First-principles data

tetragonal TiPd₂ (I4/mmm) | r2SCAN, with independent particles | film extinction coefficient at 365 nm: 3.82 | film refractive index at 365 nm: 3.41